Computed values

Within r²SCAN+rVV10, rhombohedral As1 Ba1 I1 Sr1 in R3m is found to have a unit cell volume (hexagonal axes) of 459.0 Å³ and a number of formula units Z of 3. tetragonal Co-Ni-Zn compound CoNiZn₂ in P4/mmm was studied in PBEsol, where its volume of the unit cell equals 45.96 Å³ and its number of formula units Z equals 1. Within PBEsol, tetragonal Ba1 Be2 P1 Si1 in I4mm is found to have a cell volume V of 179.0 Å³, a number of formula units Z of 2 and a volume per atom of 17.90 Å³. Within r2SCAN, orthorhombic Mg2 N4 Si1 Zn2 in Pbca is found to have a cell volume V (Z = 8) of 878.4 Å³. Within r²SCAN+D3(BJ)-ATM, tetragonal SrMgAgSi₂ (strontium magnesium silver silicide) in I4̄m2 is found to have a cell volume of 207.4 Å³ and a number of atoms in the cell of 10. triclinic B1 C2 Sc2 W2 in P1 was studied in r2SCAN, where its unit cell volume (14 atoms) equals 187.1 Å³ and its volume per atom equals 13.36 Å³. Within PBEsol, HgZnTe2 in P-4m2 is found to have a cell volume V of 124.4 Å³ and a number of formula units Z of 1. rock salt strontium monotelluride was studied in revPBE+D3, where its cell volume V (8 atoms) equals 287.5 Å³ and its volume per atom equals 35.94 Å³. Within LDA, monoclinic Ti-Ta-Ru compound TiTaRu₂ in P2/m is found to have a unit cell volume (4 atoms) of 59.73 Å³. RuRh2Pd in P4/mmm was studied in SCAN, where its volume of the unit cell (4 atoms) equals 55.24 Å³. Within PBE+D3, tetragonal NaCuO (sodium copper oxide) in P4/mmm is found to have a volume of the conventional unit cell of 44.32 Å³ and a number of formula units Z of 1. rhombohedral I2 Sb1 Sc2 in R3̄m was studied in r²SCAN+rVV10, where its volume of the unit cell (hexagonal axes, 15 atoms) equals 454.2 Å³.